At the r²SCAN+rVV10 level, KBa2GdTe4 (I-4m2) shows a unit cell volume of 623.5 Å³, a number of formula units Z of 2 and a volume per atom of 38.97 Å³.
According to r²SCAN+rVV10, SrZr(BO3)2 (R-3) has a unit cell volume (hexagonal axes, 30 atoms) of 363.3 Å³ and a volume per atom of 12.11 Å³.
At the PET-OMat-S (machine-learned potential) level, TaNb3Mo4 (Pmmm) shows a unit cell volume of 135.3 Å³ and a number of atoms in the cell of 8.
According to r²SCAN, Mg2STe (P3m1) has a unit cell volume of 111.3 Å³, a number of atoms in the cell of 4 and a volume per atom of 27.84 Å³.
At the r²SCAN level, GaCmTeO6 (P-31c) shows a unit cell volume of 231.8 Å³, a number of atoms in the cell of 18 and a volume per atom of 12.88 Å³.
According to GGA-PBEsol, Sr2(CO3)(SeO3) (P21/m) has a unit cell volume of 281.4 Å³ and a number of atoms in the cell of 20.
According to r²SCAN, Zn11Sn (I41/amd) has a unit cell volume of 756.5 Å³ and a number of atoms in the cell of 48.
According to PBEsol+D3, MgGeAs2 (P-4m2) has a unit cell volume of 96.12 Å³ and a number of atoms in the cell of 4.